Computed values

Within HSE06 + spin-orbit coupling, valence-band holes in AlGaZnTe3Se (P1, no. 1) is found to have a largest ratio of power factor to scattering time at 300 K with a thermopower of at least 100 μV/K in magnitude of 4.7 ×10¹⁰ W/(m K² s) and a largest ratio of power factor to scattering time at 600 K with a thermopower of at least 100 μV/K in magnitude of 24 ×10¹⁰ W/(m K² s).
Within r2SCANh, SnTbO3Cl (C2/m, no. 12) is found to have a cell volume per atom of 16.2 Å^3/atom.
SnAl2SrSi (P3m1, no. 156) was studied in DFT-r2SCAN, where its DOS(EF) equals 0.16 per eV per atom.
ZnAu12Ag3 (P4/mmm, no. 123) was studied in DFT-r2SCAN, where its Ag 4d partial density of states at the Fermi level per eV per Ag atom equals 0.034, its Au 5d partial density of states at the Fermi level per eV per Au atom equals 0.092 and its Zn 3d partial density of states at the Fermi level per eV per Zn atom equals 0.003.
Within DFT-r2SCAN, AgYS2 (P3m1, no. 156) is found to have a √⟨u²⟩ per Cartesian component for Ag at 298 K of 0.177 angstrom, a √⟨u²⟩ per Cartesian component for Y at 298 K of 0.104 angstrom and a √⟨u²⟩ per Cartesian component for S at 298 K of 0.104 angstrom.
AlTa4C3 (P63/mmc, no. 194) was studied in vdW-DF-cx, where its single-crystal elastic constant C33 equals 388 GPa, its single-crystal elastic constant C44 equals 181 GPa and its single-crystal elastic constant C66 equals 152 GPa.
Within DFT-HSE06, UBi2Rb3Se6 (C2/m, no. 12) is found to have a calculated minimum direct band gap of 1.17 eV.
Within r2SCAN+U+rVV10, Fe3Sb7O14Br2 (R3, no. 146) is found to have a μ₀M (noncollinearity allowed) of 0.00 T and a m_net per magnetic atom (spins free to rotate) of 0.00 Bohr magnetons.
Within r2SCAN+rVV10 shifted to the HSE06 gap, Al2AuCuTe4 (I-4, no. 82) is found to have a refractive index extrapolated to infinite wavelength of 2.96, an electronic part of the relative permittivity (εel) of 8.74, an optical constant n at 589 nm of 3.45, a long-wavelength Δn of 0.021, a birefringence at a wavelength of 589 nm of 0.035 and a direct optical absorption onset E_onset at 1 μm⁻¹ of 1.89 eV.
Within PBEsol+DMFT at 600 K with a fixed double counting, paramagnetic, Sn2GaFe3 (P6/mmm, no. 191) is found to have an Eg (DMFT, paramagnetic) of 0.0 eV, a DMFT mass enhancement of 4.30, a Sommerfeld constant per formula unit calculated within DMFT of 179.4 mJ/(mol K²), a largest single-axis instantaneous local moment from dynamical mean-field theory of 2.23 Bohr magnetons and a largest long-lived local moment along one axis in paramagnetic DMFT of 1.64 Bohr magnetons.
Ge-vacancy-assisted migration of Ge-site Ti in rutile GeO2 (P42/mnm, no. 136) (q = -4) was studied in DFT-HSE06, where its migration barrier height along [0 0 1] equals 3.52 eV and its highest transition-state energy among solute hops equals 3.54 eV.
Ru2RaO6 (P-31m, no. 162) was studied in DFT-r2SCAN, where its total magnetic moment per atom equals 0.00 μB/atom.
K2TlYCl6 (P21/c) was studied in r2SCAN+rVV10, where its 3p orbital population per Cl atom (occupied states) equals 5.6 and its band center ε_3p − E_VBM of occupied Cl states equals -1.66 eV.
Within HSE06 + spin-orbit coupling, electrons in BeSe (P42/mnm) is found to have a thermoelectric power at 600 K and a carrier density of 1e+18 cm⁻³ of -538 μV K⁻¹, a thermoelectric power at 600 K and a carrier density of 1e+19 cm⁻³ of -341 μV K⁻¹, a thermoelectric power at 600 K and a carrier density of 1e+20 cm⁻³ of -158 μV K⁻¹ and a thermoelectric power at 600 K and a carrier density of 1e+21 cm⁻³ of -61 μV K⁻¹.
Within PET-MAD-S 1.6 (machine-learned potential), AuCu2Na3C6 (C2/m, no. 12) is found to have a Debye temperature ΘD from the average sound velocity of 319.6 K.
ordered NbS0.75Se1.25 (P3m1, no. 156) was studied in HISS, where its calculated band gap Eg equals 0.00 eV.